Computed values

With r2SCAN + SOC, we obtain for CuZn2AlSe4 in I-42m an intrinsic conductivity per unit relaxation time (σ/τ) at T = 900 K of 0.00093 ×10¹⁸ per Ω m s.

Calculations on LaPS in Pnma with HSE06 + SOC yield an undoped electrical conductivity over relaxation time along the a axis at 600 K of 0.0069 ×10¹⁸ per Ω m s, an undoped electrical conductivity over relaxation time along the a axis at 900 K of 0.12 ×10¹⁸ per Ω m s, an undoped electrical conductivity over relaxation time along the b axis at 600 K of 0.0065 ×10¹⁸ per Ω m s, an undoped electrical conductivity over relaxation time along the b axis at 900 K of 0.12 ×10¹⁸ per Ω m s, a ratio of c-axis electrical conductivity to relaxation time at 600 K without doping of 0.0048 ×10¹⁸ per Ω m s and a ratio of c-axis electrical conductivity to relaxation time at 900 K without doping of 0.083 ×10¹⁸ per Ω m s.

With HSE06 + SOC, we obtain for Sc4GeTe4 in C2/m an intrinsic conductivity per unit relaxation time (σ/τ) at T = 300 K of 27 ×10¹⁸ per Ω m s, an intrinsic conductivity per unit relaxation time (σ/τ) at T = 600 K of 29 ×10¹⁸ per Ω m s and an intrinsic conductivity per unit relaxation time (σ/τ) at T = 900 K of 33 ×10¹⁸ per Ω m s.

Calculations on Ag2MgSiSe3S in Cm with r2SCAN + SOC yield an intrinsic conductivity per unit relaxation time (σ/τ) at T = 900 K of 0.0018 ×10¹⁸ per Ω m s.

With r2SCAN + SOC, we obtain for AlSiP in R3m an undoped electrical conductivity over relaxation time along the a axis at 900 K of 0.0048 ×10¹⁸ per Ω m s and a ratio of c-axis electrical conductivity to relaxation time at 900 K without doping of 0.00084 ×10¹⁸ per Ω m s.

With r2SCAN + SOC, we obtain for Ag6Te2Se in C2/m (remark: The undoped crystal's own electrons and holes change the coefficient by 10 μV/K or more up to 10¹⁹ per cm³ at 300 K, up to 10²⁰ at 600 K and up to 10²⁰ at 900 K, and the second set's often at heavier doping and lower temperature too. Those values, of which some even have their sign reversed, hang on the gap, and on giving electrons and holes the same relaxation time. r2SCAN usually makes a gap too narrow. HSE06 gives these bands a gap of 0.07 eV) an intrinsic conductivity per unit relaxation time (σ/τ) at T = 300 K of 0.41 ×10¹⁸ per Ω m s, an intrinsic conductivity per unit relaxation time (σ/τ) at T = 600 K of 1.8 ×10¹⁸ per Ω m s and an intrinsic conductivity per unit relaxation time (σ/τ) at T = 900 K of 3.8 ×10¹⁸ per Ω m s.

With r2SCAN + SOC, we obtain for SbTe in P-3m1 (remark: The undoped crystal's own electrons and holes change the coefficient by 10 μV/K or more up to 10¹⁹ per cm³ at 300 K, up to 10²⁰ at 600 K and up to 10²⁰ at 900 K, and the second set's often at heavier doping and lower temperature too. Those values hang on the overlap, and on giving electrons and holes the same relaxation time. r2SCAN can close a real gap. HSE06 gives these bands no gap) an intrinsic conductivity per unit relaxation time (σ/τ) at T = 300 K of 6.1 ×10¹⁸ per Ω m s, an intrinsic conductivity per unit relaxation time (σ/τ) at T = 600 K of 7.4 ×10¹⁸ per Ω m s and an intrinsic conductivity per unit relaxation time (σ/τ) at T = 900 K of 10 ×10¹⁸ per Ω m s.

Calculations on AgCuAl2Se4 in I-42m with r2SCAN + SOC (remark: The undoped crystal's own electrons and holes change the coefficient by 10 μV/K or more up to 10¹⁸ per cm³ at 900 K, and the second set's often at heavier doping and lower temperature too. Those values hang on the gap, and on giving electrons and holes the same relaxation time. r2SCAN usually makes a gap too narrow. HSE06 gives these bands a gap of 1.68 eV) yield an undoped electrical conductivity over relaxation time along the a axis at 600 K of 0.00018 ×10¹⁸ per Ω m s, an undoped electrical conductivity over relaxation time along the a axis at 900 K of 0.012 ×10¹⁸ per Ω m s, a ratio of c-axis electrical conductivity to relaxation time at 600 K without doping of 0.00014 ×10¹⁸ per Ω m s and a ratio of c-axis electrical conductivity to relaxation time at 900 K without doping of 0.0086 ×10¹⁸ per Ω m s.

Calculations on SrSnS2 in P21/c with HSE06 + SOC yield an intrinsic conductivity per unit relaxation time (σ/τ) at T = 900 K of 8.9e-05 ×10¹⁸ per Ω m s.

Calculations on Ca3Al2P4 in C2/c with r2SCAN + SOC yield a σ/τ in the direction of maximum conductivity at zero doping and T = 900 K of 0.00056 ×10¹⁸ per Ω m s, an undoped electrical conductivity over relaxation time along the second principal axis at 900 K of 0.00025 ×10¹⁸ per Ω m s and a smallest eigenvalue of the σ/τ tensor at zero doping and 900 K of 0.00020 ×10¹⁸ per Ω m s.

Calculations on CdSnSbP in Cc with HSE06 + SOC yield a smallest eigenvalue of the σ/τ tensor at zero doping and 300 K of 1e-05 ×10¹⁸ per Ω m s, a smallest eigenvalue of the σ/τ tensor at zero doping and 600 K of 0.0077 ×10¹⁸ per Ω m s and a smallest eigenvalue of the σ/τ tensor at zero doping and 900 K of 0.092 ×10¹⁸ per Ω m s.

With r2SCAN + SOC, we obtain for MoSeS in P-6m2 (remark: The undoped crystal's own electrons and holes change the coefficient by 10 μV/K or more up to 10¹⁸ per cm³ at 600 K and up to 10¹⁹ at 900 K, and the second set's often at heavier doping and lower temperature too. Those values hang on the gap, and on giving electrons and holes the same relaxation time. r2SCAN usually makes a gap too narrow. HSE06 gives these bands a gap of 0.97 eV) an intrinsic conductivity per unit relaxation time (σ/τ) at T = 600 K of 0.015 ×10¹⁸ per Ω m s and an intrinsic conductivity per unit relaxation time (σ/τ) at T = 900 K of 0.20 ×10¹⁸ per Ω m s.